According to r2SCAN+D4, YbPt2 [Fd-3m] has a volume of the conventional unit cell of 438.0 Å³ and a number of formula units Z of 8. At the r2SCAN level, ZrCoOsGa [F-43m] shows a cell volume (16 atoms) of 236.2 Å³. At the PBEsol level, LaReIn5 [P4/mmm] shows a volume of the conventional unit cell (7 atoms) of 168.3 Å³ and a volume per atom of 24.04 Å³. According to MACE-MPA-0 (machine-learned potential), ScAl3N4 [R3m] has a cell volume (hexagonal axes) of 279.8 Å³, a number of formula units Z of 3 and a volume per atom of 11.66 Å³. According to r2SCAN+rVV10, rock-salt LiI has a volume of the conventional unit cell (Z = 4) of 212.2 Å³. According to PBEsol, LuYAl2O6 [P4/mmm] has a unit cell volume of 98.60 Å³ and a number of atoms in the cell of 10. According to PBEsol, ScCdGaC2 [P-4m2] has a cell volume (5 atoms) of 76.15 Å³ and a volume per atom of 15.23 Å³. At the r2SCAN+rVV10 level, Lu2Mn3Se6 [C222] shows a volume of the unit cell (Z = 2) of 544.5 Å³. According to PET-OMAD-S (machine-learned potential), CuAu-ordered AlGaN2 has a unit cell volume of 43.71 Å³, a number of atoms in the cell of 4 and a volume per atom of 10.93 Å³. At the SevenNet-l3i5 (machine-learned potential) level, LiBiO3 [R-3] shows a conventional cell volume (hexagonal axes) of 392.0 Å³, a number of atoms in the cell of 30 and a volume per atom of 13.07 Å³. According to HSE06, LiGa3As2Se2 [P-4m2] has a unit cell volume of 185.1 Å³ and a number of formula units Z of 1. According to PBEsol, LaLuO3 [P3m1] has a unit-cell volume (Z = 1) of 71.43 Å³ and a volume per atom of 14.29 Å³. According to r2SCAN+rVV10, Ag2TiBr6 [C2] has a unit-cell volume of 507.1 Å³ and a number of atoms in the cell of 18. At the PBEsol level, Pt6GeSi2 [P31m] (remark: doubtful: the cell's symmetry or starting geometry may have kept it from a lower structure) shows a cell volume V of 131.8 Å³ and a number of formula units Z of 1. According to MACE-MPA-0 (machine-learned potential), EuNbO3 [Pm-3m] has a conventional cell volume of 68.03 Å³, a number of formula units Z of 1 and a volume per atom of 13.61 Å³. At the r2SCAN level, Sc2Co4SnGe [P4/nmm] shows a unit-cell volume of 221.4 Å³ and a number of formula units Z of 2.